ordered Cs₂Se₀.₅S₀.₅ (P4/mmm) | r2SCAN+rVV10 | bulk modulus: 16 GPa
NaCl-type CrSe | r2SCAN meta-GGA | bulk modulus: 82 GPa
SrCuZn2Ge (I4mm) | r2SCAN meta-GGA | bulk modulus: 69 GPa
TiMnCo (Imma) | r2SCAN meta-GGA | bulk modulus: 129 GPa
Sr3As4 (Fdd2) | r2SCAN+rVV10 | bulk modulus: 43 GPa
CaY₃Mg₈ (P3m1) | r2SCAN meta-GGA | bulk modulus: 41 GPa
LiAsP₂S₆ (R3) | r2SCAN meta-GGA | bulk modulus: 19 GPa
ZrIn₂Al (I4/mmm) | r2SCAN meta-GGA | bulk modulus: 93 GPa
V₄CoIr₃ (I4/mmm) | r2SCAN meta-GGA | bulk modulus: 249 GPa
Rb₂AcYTeS₃ (Pm) | DFT (PBEsol) | bulk modulus: 35 GPa
CaBi₂O₆ (P3̄1m) | DFT (PBEsol) | bulk modulus: 87 GPa
Zr9W4B (P63/mmc) | r2SCAN meta-GGA | bulk modulus: 143 GPa
LaCuO3 (Pm-3m) | r2SCAN meta-GGA | bulk modulus: 194 GPa
Pb₄Cd₂Se₃S₃ (Pmmm), periodic 1/1 multilayer | DFT (PBEsol) | bulk modulus: 61 GPa
Ca₂RhIn₆ (P3̄m1) | r2SCAN meta-GGA | bulk modulus: 57 GPa
Pd₅Al₃ (Pbam) | r2SCAN meta-GGA | bulk modulus: 175 GPa